Calculated properties

Task: estimate the RPA, on RPBE's structures result for the (111) surface of Pt₆CuGa [Fm3̄m].
Answer: RPA adsorption energy of H -0.47 eV, CO adsorption energy (RPA) -1.43 eV and RPA relative adsorption energy E_ad(H) − E_ad(CO) 0.96 eV